First-principles data

1. Mg3Pd3Ga2 in Cmcm: PET-OMAD-S (machine-learned potential) volume of the conventional unit cell 539.2 Å³, number of atoms in the cell 32
2. NiZn7 in Fm-3m: GGA-PBEsol cell volume V (Z = 4) 419.3 Å³
3. ordered AgIn0.5Al0.5 in P4/mmm: r²SCAN unit cell volume 74.32 Å³, number of atoms in the cell 4
4. K3SbO3 in P213: r²SCAN volume of the unit cell 584.4 Å³, number of atoms in the cell 28
5. C13H6F3I2N in P212121: r²SCAN+D3(BJ) unit cell volume (Z = 4) 1370 Å³
6. Pb4Cd2Te5Se in C2/m: PET-MAD-S 1.6 (machine-learned potential) conventional cell volume 766.9 Å³, number of formula units Z 2
7. ThCr2Si2-type BaRu2As2 in I4/mmm: PET-OMAD-S (machine-learned potential) unit cell volume (10 atoms) 208.2 Å³
8. TaIrCo in P63/mmc: PET-OMat-S (machine-learned potential) unit cell volume 84.49 Å³, number of atoms in the cell 6
9. guanajuatite (Bi2Se3): r²SCAN+rVV10 conventional cell volume 603.8 Å³, number of atoms in the cell 20, volume per atom 30.19 Å³
10. Hf2CH in R-3m: PET-MAD-S 1.6 (machine-learned potential) unit cell volume (hexagonal axes, Z = 3) 147.0 Å³
11. Rb2TlBr3 in Immm: PET-OMat-S (machine-learned potential) unit cell volume 499.8 Å³, number of atoms in the cell 12, volume per atom 41.65 Å³
12. Ta2NbAsB2 in Amm2: HSE12s unit-cell volume 168.1 Å³, number of atoms in the cell 12
13. ZrWNbC3 in P3m1: MS2 unit cell volume 68.04 Å³, number of formula units Z 1
14. PrNiB4 in I4/mmm: r²SCAN volume of the unit cell (Z = 8) 513.6 Å³, volume per atom 10.70 Å³
15. Cd5HgS3Se3 in Cm: PET-OMAD-S (machine-learned potential) cell volume V (24 atoms) 635.9 Å³
16. AcMgAgP2 in P3m1: r²SCAN volume of the unit cell (5 atoms) 117.3 Å³
17. NiAu6Zn3 in P21/m: r²SCAN cell volume V 314.0 Å³, number of atoms in the cell 20
18. Cd3MgSe3Te in P3m1: GGA-PBEsol unit cell volume 234.8 Å³, number of formula units Z 1
19. CaHg2Cd2O4(OH)Cl in P63mc: HSE06+D3 unit cell volume 387.1 Å³, number of atoms in the cell 24, volume per atom 16.13 Å³
20. LaPdGeO in P4/nmm: GGA-PBEsol cell volume V (Z = 2) 141.6 Å³
21. In3Ga4NAs6 in Cm: GGA-PBEsol unit cell volume (Z = 2) 639.3 Å³
22. Ag2US3 in C2/m: r²SCAN unit cell volume (24 atoms) 552.2 Å³
23. Zr6O3N in R3: GGA-PBEsol cell volume V (hexagonal axes) 421.6 Å³, number of atoms in the cell 30
24. ordered BeSn0.5Ge0.5Sb2 in I-4: r²SCAN conventional cell volume 428.6 Å³, number of atoms in the cell 16, volume per atom 26.79 Å³